Calculated properties

DD-RSH-CAM predicts that a Vac_Be center in La3BeAlS7 in P63 (remark: further charges may be stable) has a charge-state transition level (4+/2+) referenced to the VBM of 0.82 eV, a charge-state transition level (4+/2+) under the CBM of 2.50 eV, a charge-state transition level (2+/0) referenced to the VBM of 1.17 eV, a charge-state transition level (2+/0) under the CBM of 2.16 eV, a charge-state transition level (0/2-) referenced to the VBM of 1.50 eV and a charge-state transition level (0/2-) under the CBM of 1.83 eV. DFT-HSE06 gives Cr on Cu's site in Cu2In2SeS3 in C2 a charge-state transition level (+/0) referenced to the VBM of 0.83 eV and a charge-state transition level (+/0) under the CBM of 0.26 eV. DFT-HSE06 predicts that a Ca_Ga-Si_Ga pair in wurtzite GaN in P63mc has a charge-state transition level (+/0) referenced to the VBM of 0.21 eV and a charge-state transition level (+/0) under the CBM of 2.99 eV. DFT-HSE06 gives a Vac_Li center in Li7NbO6 in R3 (crystallographic site 9b, atomic coordinates (0.02, 0.73, 0.56)) (remark: further charges may be stable; The perfect crystal gains by a distortion that a defect or a carrier set off in another calculation, so it is probably unstable at 0 K, and these numbers are for the undistorted form) a charge-state transition level (0/-) referenced to the VBM of 0.82 eV and a charge-state transition level (0/-) under the CBM of 4.54 eV. r2SCAN with HSE06 band edges predicts that a Cr_Mg center in Li4Ca2MgSi2N6 in C2/m (remark: further charges may be stable) has a charge-state transition level (0/-) referenced to the VBM of 4.37 eV and a charge-state transition level (0/-) under the CBM of 0.22 eV. DFT-HSE06 gives Be on B's site next to a vacancy of B in h-BN in P63/mmc (remark: Be_B–v_B can rearrange into a lower defect) a charge-state transition level (-/2-) referenced to the VBM of 3.12 eV and a charge-state transition level (-/2-) under the CBM of 2.43 eV. r2SCAN+rVV10 with HSE06 band edges gives a Vac_Sb center in InSbS in C2/m a charge-state transition level (0/-) referenced to the VBM of 0.53 eV, a charge-state transition level (0/-) under the CBM of 0.88 eV, a charge-state transition level (-/3-) referenced to the VBM of 1.16 eV and a charge-state transition level (-/3-) under the CBM of 0.25 eV. r2SCAN with HSE06 band edges predicts that a Vac_O center in Ba4Zr3TiO12 in I4mm (on the 2a site, fractional coordinates 0, 0, -0.0) (remark: further charges may be stable; By its imaginary polar vibration the perfect crystal would distort at 0 K, and these numbers are for the undistorted form) has a charge-state transition level (2+/+) referenced to the VBM of 3.80 eV and a charge-state transition level (2+/+) under the CBM of 0.35 eV. DFT-HSE06 predicts that an O_N-O_N pair in β-Si3N4 in P63/m (remark: the host may rearrange around O_N–O_N(-2); some electrons of O_N–O_N(-3) may be the host's own) has a charge-state transition level (2-/3-) referenced to the VBM of 5.46 eV and a charge-state transition level (2-/3-) under the CBM of 0.32 eV. r2SCAN with HSE06 band edges gives a H_i center in Rb2PdF6 in Fm-3m a charge-state transition level (+/0) referenced to the VBM of 2.37 eV, a charge-state transition level (+/0) under the CBM of 2.24 eV, a charge-state transition level (0/-) referenced to the VBM of 3.70 eV and a charge-state transition level (0/-) under the CBM of 0.91 eV. r2SCAN with HSE06 band edges gives a Mg_Y center in Y2Hf2O5Se2 in I4/mmm (remark: further charges may be stable) a charge-state transition level (0/-) referenced to the VBM of 0.13 eV and a charge-state transition level (0/-) under the CBM of 2.97 eV. DFT-HSE06 predicts that a Li_Cd center in Hg3CdS4 in I-42m has a charge-state transition level (+/-) referenced to the VBM of 0.34 eV and a charge-state transition level (+/-) under the CBM of 0.48 eV.